First-principles data

According to r²SCAN, BN₄PSi (R3, no. 146) has an elastic constant C15 of 2.3 GPa.
According to r2SCAN+rVV10, C9H9N3O6RbS2V (P-1) has an elastic constant C24 of -4.5 GPa, an elastic constant C25 of -1.6 GPa, an elastic constant C26 of 3.5 GPa, an elastic constant C34 of -6.3 GPa, an elastic constant C35 of 1.8 GPa and an elastic constant C36 of 1.4 GPa.
According to r2SCAN+rVV10, As₂La₆S₃Si (C2/m, no. 12) has an elastic constant C46 of -10.0 GPa.
At the r²SCAN level, Nd₂O₁₂S₃ (C2/c, no. 15) shows an elastic constant C44 of 20.2 GPa, an elastic constant C55 of 35.5 GPa, an elastic constant C66 of 28.4 GPa, an elastic constant C15 of 5.5 GPa, an elastic constant C25 of 8.2 GPa and an elastic constant C35 of -11.1 GPa.